Q: What does r²SCAN give for GaO (space group P41212)?
A: The rms displacement along one axis at 0 K (Ga) is 0.039 Å and the rms displacement along one axis at 0 K (O) is 0.060 Å.

Task: estimate the r²SCAN result for Nb$_{2}$Ni$_{3}$Al (space group #194).
Answer: nearest neighbours (Ni–Ni) 2.38 Å, nearest neighbours (Ni–Al) 2.42 Å and nearest neighbours (Nb–Ni) 2.80 Å

Q: What does r²SCAN+rVV10 give for the Ba$_{2}$SbF(10-11) surface (space group #166) (remark: perhaps lowered by a distortion)?
A: The surface energy is 0.51 J/m².

Task: estimate the r²SCAN + spin-orbit coupling result for BaAs$_{3}$ (space group #12) (remark: The undoped crystal's own electrons and holes change the coefficient by 10 μV/K or more up to 10²⁰ per cm³ at 300 K, up to 10²⁰ at 600 K and up to 10²⁰ at 900 K, and the second set's often at heavier doping and lower temperature too. Those values, of which some even have their sign reversed, hang on the overlap, and on giving electrons and holes the same relaxation time. r2SCAN can close a real gap).
Answer: undoped Seebeck coefficient with scattering by density of states (300 K) 5 μV/K, undoped Seebeck coefficient with scattering by density of states (600 K) 12 μV/K and undoped Seebeck coefficient with scattering by density of states (900 K) 21 μV/K

Q: What does GGA-PBEsol give for antiperovskite Sc$_{3}$TlC?
A: The volume is 18.2 Å³ per atom.

Task: estimate the r²SCAN result for trigonal PrLi<sub>3</sub>Sb<sub>2</sub>(01-11) surface (space group P-3m1, No. 164) (a half layer of Li termination above Li and Sb).
Answer: surface energy 0.54 J/m²

Q: What does r²SCAN give for Sr$_{2}$OTe (space group #129)?
A: The shear modulus is 19 GPa and the Young's modulus is 51 GPa.

Q: What does r²SCAN give for Bi$_{4}$Ta$_{2}$O$_{11}$ (space group #2) (evaluated at temperature T = 300 K)?
A: The frequency below which heat is carried (50%) is 39 cm-1 and the frequency below which heat is carried (90%) is 294 cm-1.

Q: What does r²SCAN+rVV10 give for Gd$_{7}$CoI$_{12}$ (space group #1) (evaluated at temperature T = 300 K)?
A: The cubic forces at classical thermal displacements percent of harmonic is 21, the four phonon percent of heat carrying phonons scattering is 6 and the tunnelling percent of conductivity is 14.

Task: estimate the r²SCAN result for Ag$_{5}$BiF$_{8}$ (space group #119).
Answer: mean electron effective mass 1.50 electron masses

Task: estimate the r²SCAN result for LaMnAlGe2 (space group I-4m2) (remark: metallic, and in good metals electrons carry most of the heat).
Answer: bulk over shear modulus 1.47, longitudinal sound speed 4.93 km/s, transverse sound speed 2.94 km/s, mean sound speed 3.26 km/s, Debye temperature 358 K and minimum lattice thermal conductivity 0.82 W/(m K)

Q: What does r²SCAN give for Hf$_{2}$NiZn (space group #123)?
A: The sizes of spin moments (with spin-orbit coupling, Hf) is 0.21 μB and the sizes of spin moments (with spin-orbit coupling, Ni) is 0.44 μB.

Q: What does r²SCAN give for Y$_{2}$Rh$_{5}$B$_{2}$Sb (space group #127)?
A: The field gradient Vzz (Sb) is 10.3 ×10²¹ V/m², the field gradient's asymmetry (Sb) is 0.00, the quadrupole coupling size (Sb) is 135 MHz and the highest NQR line (Sb) is 40.6 MHz.

Task: estimate the r²SCAN result for ecandrewsite (zinc metatitanate).
Answer: density 5.199 g/cm³, mean distance to the nearest neighbour 1.901 Å, lattice constant a 5.071 Å, lattice constant c 13.88 Å and mean distance from the Ti site to its 6 nearest neighbours 1.979 Å
Measurements on ZnTiO3 (R-3) find a density of 5.12 g/cm³ (298 K) and a = 5.079, c = 13.927 Å (ilmenite).

Q: What does r²SCAN give for a neutral indium-on-gallium antisite defect (In$_{Ga}$) in ordered In$_{0.5}$Ga$_{0.5}$As (space group #115) (supercell size: 32 atoms, reference: pure elements)?
A: The formation energy is 0.13 eV.

Task: estimate the HSE06, as a correction to r²SCAN+rVV10 result for the (001) surface of Tl2ZrTe3 (space group P21/m).
Answer: surface ionisation energy by HSE06 3.64 eV and surface electron affinity by HSE06 3.41 eV